Calculated properties

ZnTe (space group F-43m)
functional: r2SCAN
volume of the unit cell: 228.5 Å³
number of formula units Z: 4

Al5InAs6 (space group Cm)
functional: GFN1-xTB (tight binding)
cell volume V: 534.3 Å³
number of formula units Z: 2
volume per atom: 22.26 Å³

RbKZn2P2 (space group P-3m1)
functional: revTPSS
unit cell volume: 148.5 Å³
number of atoms in the cell: 6

AgAuS (space group Fddd)
functional: PET-OMat-S (machine-learned potential)
unit cell volume: 1038 Å³
number of atoms in the cell: 48

Cu<sub>2</sub>ZnSnS<sub>2</sub>Se<sub>2</sub> (space group P1)
functional: r2SCAN
volume of the unit cell: 171.2 Å³
number of formula units Z: 1

CoFe<sub>3</sub>Ni<sub>4</sub> (space group P4/mmm)
functional: EAM (force field)
conventional cell volume (Z = 1): 89.87 Å³

Zr<sub>2</sub>Pd<sub>2</sub>InP (space group I-42d)
functional: r2SCAN
conventional cell volume: 476.4 Å³
number of formula units Z: 4

Ga<sub>2</sub>ScAlO<sub>6</sub> (space group R3)
functional: PBEsol
cell volume V (hexagonal axes): 295.6 Å³
number of formula units Z: 3

SrBi2S4 (space group Cmcm)
functional: PBEsol
cell volume: 717.1 Å³
number of formula units Z: 4
volume per atom: 25.61 Å³

Nb<sub>4</sub>V<sub>2</sub>Mo<sub>3</sub> (space group P-3m1)
functional: PET-OMAD-S (machine-learned potential)
volume of the unit cell (9 atoms): 141.7 Å³

Gd<sub>2</sub>AsO<sub>2</sub> (space group I4/mmm)
functional: LAK
volume of the conventional unit cell (Z = 2): 194.1 Å³
volume per atom: 19.41 Å³

LuScMn<sub>2</sub>O<sub>6</sub> (space group P-3m1)
functional: PBEsol
unit cell volume (Z = 1): 113.0 Å³